Computed values

Task: estimate the r²SCAN+rVV10 result for hexagonal HfTaB4 (space group No. 191).
Answer: conventional cell volume 56.52 Å³, number of formula units Z 1 and volume per atom 9.420 Å³

Task: estimate the r²SCAN+rVV10 result for Cd4ZnS5 (space group R3m).
Answer: conventional cell volume (hexagonal axes) 715.2 Å³, number of formula units Z 3 and volume per atom 23.84 Å³

Task: estimate the r2SCAN result for orthorhombic YAg3Al2 (space group No. 65).
Answer: conventional cell volume 227.5 Å³ and number of formula units Z 2

Task: estimate the r2SCAN result for SrGe4Se2S3 (space group Immm).
Answer: conventional cell volume 452.4 Å³ and number of atoms in the cell 20

Task: estimate the PBE result for LaThTc4 (space group P-3m1).
Answer: conventional cell volume (12 atoms) 234.7 Å³ and volume per atom 19.56 Å³

Q: What does r2SCAN give for monoclinic silver gallate (AgGaO2) (space group No. 12)?
A: The conventional cell volume (Z = 2) is 96.24 Å³ and the volume per atom is 12.03 Å³.

Q: What does r²SCAN+rVV10 give for trigonal Si3B18As8Se (space group No. 150)?
A: The conventional cell volume (Z = 2) is 832.2 Å³.

Task: estimate the PBEsol result for calcite CaCO3 (space group R-3c).
Answer: conventional cell volume (hexagonal axes, 30 atoms) 364.6 Å³